First-principles data

Task: estimate the r2SCAN meta-GGA result for Y3Sc3ReTe2 [P-62m].
Answer: 4d-projected electron count per Y site in the occupied bands 2.3, centroid of the occupied Y 4d PDOS (E_F = 0) -2.21 eV, 3d-projected electron count per Sc site in the occupied bands 1.9, centroid of the occupied Sc 3d PDOS (E_F = 0) -1.68 eV, 5d-projected electron count per Re site in the occupied bands 6.2 and centroid of the occupied Re 5d PDOS (E_F = 0) -2.11 eV

Task: estimate the r²SCAN+rVV10 result for Ba6SbS4 [Cmcm].
Answer: 5p-projected electron count per Ba site in the occupied bands 6.0, centroid of the occupied Ba 5p PDOS (E_F = 0) -14.28 eV, 5s-projected electron count per Sb site in the occupied bands 1.8, centroid of the occupied Sb 5s PDOS (E_F = 0) -8.54 eV, 5p-projected electron count per Sb site in the occupied bands 4.9 and centroid of the occupied Sb 5p PDOS (E_F = 0) -1.75 eV

Q: What does r2SCAN meta-GGA give for Ba3Ga4Al2 [C2/m]?
A: The 5p-projected electron count per Ba site in the occupied bands is 5.9, the centroid of the occupied Ba 5p PDOS (E_F = 0) is -13.85 eV, the 4s-projected electron count per Ga site in the occupied bands is 1.2, the centroid of the occupied Ga 4s PDOS (E_F = 0) is -6.12 eV, the 4p-projected electron count per Ga site in the occupied bands is 2.6 and the centroid of the occupied Ga 4p PDOS (E_F = 0) is -2.04 eV.

Q: What does r2SCAN meta-GGA give for Nb3V8Sn [P3m1]?
A: The 5p-projected electron count per Sn site in the occupied bands is 3.1 and the centroid of the occupied Sn 5p PDOS (E_F = 0) is -3.54 eV.

Task: estimate the r²SCAN+rVV10 result for KAcCdSe3 [P21/m].
Answer: 3p-projected electron count per K site in the occupied bands 6.0, K 3p-band center vs. VBM (occupied states) -12.95 eV, 4d-projected electron count per Cd site in the occupied bands 10, Cd 4d-band center vs. VBM (occupied states) -7.94 eV, 6d-projected electron count per Ac site in the occupied bands 1.8 and 5f-projected electron count per Ac site in the occupied bands 0.5

Task: estimate the r²SCAN+rVV10 result for Ba8AsN2 [C2/m].
Answer: 2p-projected electron count per N site in the occupied bands 4.7 and centroid of the occupied N 2p PDOS (E_F = 0) -2.07 eV

Q: What does r2SCAN meta-GGA give for Gd3Co3Ga [Cmcm]?
A: The 4s-projected electron count per Ga site in the occupied bands is 1.2, the centroid of the occupied Ga 4s PDOS (E_F = 0) is -6.87 eV, the 4p-projected electron count per Ga site in the occupied bands is 2.5 and the centroid of the occupied Ga 4p PDOS (E_F = 0) is -2.48 eV.

Q: What does r2SCAN meta-GGA give for NdAsS [Pnma]?
A: The 5d-projected electron count per Nd site in the occupied bands is 1.9, the 4s-projected electron count per As site in the occupied bands is 1.7, the centroid of the occupied As 4s PDOS (E_F = 0) is -10.68 eV, the 4p-projected electron count per As site in the occupied bands is 3.4, the centroid of the occupied As 4p PDOS (E_F = 0) is -2.95 eV and the 3p-projected electron count per S site in the occupied bands is 4.7.

Q: What does r2SCAN meta-GGA give for ScNbPd2Sn2 [Pmn2_1]?
A: The 5s-projected electron count per Sn site in the occupied bands is 1.4, the Sn 5s-band center vs. VBM (occupied states) is -7.67 eV, the 5p-projected electron count per Sn site in the occupied bands is 3.0 and the Sn 5p-band center vs. VBM (occupied states) is -2.59 eV.

Q: What does r2SCAN meta-GGA give for Ca2In8Ga [P4/mmm]?
A: The 4p-projected electron count per Ga site in the occupied bands is 2.2 and the centroid of the occupied Ga 4p PDOS (E_F = 0) is -4.09 eV.

Task: estimate the r2SCAN meta-GGA result for Sb2O2(Se2O5)(SeO3)2 [Pc].
Answer: 5s-projected electron count per Sb site in the occupied bands 0.7, Sb 5s-band center vs. VBM (occupied states) -9.36 eV, 5p-projected electron count per Sb site in the occupied bands 1.0, Sb 5p-band center vs. VBM (occupied states) -5.86 eV, 4p-projected electron count per Se site in the occupied bands 2.0 and Se 4p-band center vs. VBM (occupied states) -5.28 eV

Q: What does r²SCAN+U give for FeRhSbO6 [P-31c]?
A: The 3d-projected electron count per Fe site in the occupied bands is 5.6, the centroid of the occupied Fe 3d PDOS (E_F = 0) is -6.63 eV, the 4d-projected electron count per Rh site in the occupied bands is 7.0, the centroid of the occupied Rh 4d PDOS (E_F = 0) is -3.16 eV, the 5s-projected electron count per Sb site in the occupied bands is 0.7 and the centroid of the occupied Sb 5s PDOS (E_F = 0) is -8.61 eV.

Task: estimate the r2SCAN meta-GGA result for Sc5Al2Sn [I4/mcm].
Answer: 5p-projected electron count per Sn site in the occupied bands 3.4 and centroid of the occupied Sn 5p PDOS (E_F = 0) -2.35 eV

Q: What does r2SCAN meta-GGA give for Hf3Pd2AuAl3 [P-62m]?
A: The 3p-projected electron count per Al site in the occupied bands is 2.5 and the centroid of the occupied Al 3p PDOS (E_F = 0) is -3.27 eV.

Task: estimate the r²SCAN+rVV10 result for Gd2O2BrCl [P4mm].
Answer: 5d-projected electron count per Gd site in the occupied bands 1.2, Gd 5d-band center vs. VBM (occupied states) -2.31 eV, 4f-projected electron count per Gd site in the occupied bands 7.1, Gd 4f-band center vs. VBM (occupied states) -2.49 eV, 2p-projected electron count per O site in the occupied bands 4.8 and O 2p-band center vs. VBM (occupied states) -1.68 eV

Task: estimate the r2SCAN meta-GGA result for TaNbZn [Cmmm].
Answer: 5d-projected electron count per Ta site in the occupied bands 4.2, centroid of the occupied Ta 5d PDOS (E_F = 0) -1.96 eV, 4d-projected electron count per Nb site in the occupied bands 4.6, centroid of the occupied Nb 4d PDOS (E_F = 0) -1.90 eV, 3d-projected electron count per Zn site in the occupied bands 9.9 and centroid of the occupied Zn 3d PDOS (E_F = 0) -7.22 eV

Task: estimate the r2SCAN meta-GGA result for Ag8Ga2Al [C2/m].
Answer: 3p-projected electron count per Al site in the occupied bands 2.6 and centroid of the occupied Al 3p PDOS (E_F = 0) -3.55 eV

Q: What does r2SCAN meta-GGA give for Ta6NbW5 [Immm]?
A: The 5d-projected electron count per Ta site in the occupied bands is 4.0, the centroid of the occupied Ta 5d PDOS (E_F = 0) is -2.05 eV, the 4d-projected electron count per Nb site in the occupied bands is 4.3, the centroid of the occupied Nb 4d PDOS (E_F = 0) is -1.82 eV, the 5d-projected electron count per W site in the occupied bands is 5.0 and the centroid of the occupied W 5d PDOS (E_F = 0) is -2.01 eV.

Task: estimate the r²SCAN+U result for Fe2InO4 [C2/m].
Answer: 3d-projected electron count per Fe site in the occupied bands 5.9, centroid of the occupied Fe 3d PDOS (E_F = 0) -6.13 eV, 5s-projected electron count per In site in the occupied bands 0.6, centroid of the occupied In 5s PDOS (E_F = 0) -7.34 eV, 5p-projected electron count per In site in the occupied bands 0.7 and centroid of the occupied In 5p PDOS (E_F = 0) -5.70 eV

Q: What does r2SCAN meta-GGA give for LaCu2Al [R-3m]?
A: The 5d-projected electron count per La site in the occupied bands is 2.2, the centroid of the occupied La 5d PDOS (E_F = 0) is -2.09 eV, the 4f-projected electron count per La site in the occupied bands is 0.1, the centroid of the occupied La 4f PDOS (E_F = 0) is -1.87 eV, the 3d-projected electron count per Cu site in the occupied bands is 9.7 and the centroid of the occupied Cu 3d PDOS (E_F = 0) is -3.48 eV.

Q: What does r²SCAN+rVV10 give for ZnH2Cl2 [P4_2/mmc]?
A: The 3d-projected electron count per Zn site in the occupied bands is 10, the Zn 3d-band center vs. VBM (occupied states) is -4.88 eV, the 1s-projected electron count per H site in the occupied bands is 1.0, the H 1s-band center vs. VBM (occupied states) is -3.00 eV, the 3p-projected electron count per Cl site in the occupied bands is 5.6 and the Cl 3p-band center vs. VBM (occupied states) is -1.50 eV.

Q: What does r2SCAN meta-GGA give for ScPd4 [Imma]?
A: The 3d-projected electron count per Sc site in the occupied bands is 1.6, the centroid of the occupied Sc 3d PDOS (E_F = 0) is -2.57 eV, the 4d-projected electron count per Pd site in the occupied bands is 9.3 and the centroid of the occupied Pd 4d PDOS (E_F = 0) is -2.68 eV.

Task: estimate the r²SCAN+rVV10 result for ordered Ga0.5Al0.5Te [P-6m2].
Answer: 5p-projected electron count per Te site in the occupied bands 4.2 and Te 5p-band center vs. VBM (occupied states) -3.10 eV

Task: estimate the r2SCAN meta-GGA result for Hf4ZrPd [P4/mmm].
Answer: 5d-projected electron count per Hf site in the occupied bands 3.0, centroid of the occupied Hf 5d PDOS (E_F = 0) -1.62 eV, 4d-projected electron count per Zr site in the occupied bands 3.1, centroid of the occupied Zr 4d PDOS (E_F = 0) -1.35 eV, 4d-projected electron count per Pd site in the occupied bands 9.2 and centroid of the occupied Pd 4d PDOS (E_F = 0) -3.77 eV